Computed values

When trigonal IrNi3Cu6Al2 intermetallic (P3m1) is calculated with r2SCAN+rVV10, the cell volume is 140.0 Å³, the number of formula units Z is 1 and the volume per atom is 11.67 Å³.
When hexagonal hafnium titanium boride (HfTiB4) (P6/mmm) is calculated with hybrid DFT (HSE06), the cell volume is 54.79 Å³ and the number of formula units Z is 1.
When W2MoN3 (P-6m2) is calculated with PET-MAD-S 1.6 (machine-learned potential), the unit cell volume is 60.69 Å³ and the number of formula units Z is 1.
When tetragonal W2V2Ge3Si5 (P4mm) is calculated with SevenNet-l3i5 (machine-learned potential), the cell volume V is 165.7 Å³ and the number of formula units Z is 1.
When tetragonal HfPdNi intermetallic (I4mm) is calculated with optPBE-vdW, the conventional cell volume is 95.11 Å³ and the number of atoms in the cell is 6.
We ran vdW-DF-cx on LaTiCu2Ga (I-4m2) and found that its unit-cell volume is 182.0 Å³, its number of atoms in the cell is 10 and its volume per atom is 18.20 Å³.
When rhombohedral FeCu2Au intermetallic (R-3m) is calculated with DFT-PBEsol, the unit cell volume (hexagonal axes) is 157.8 Å³ and the number of atoms in the cell is 12.
We ran HSEsol on monoclinic Cu2Hg3Ga2S2Cl6 (C2/c) and found that its cell volume is 1650 Å³, its number of atoms in the cell is 60 and its volume per atom is 27.50 Å³.